Calculated properties

crystal	symmetry	method	Wannier exciton Bohr radius a_X [angstrom]	exciton binding energy E_b (Wannier–Mott model) [eV]
ZnGa2AsP2H3Se	Cmc21	the Wannier-Mott model (on r²SCAN's masses and permittivity)	28.2	0.038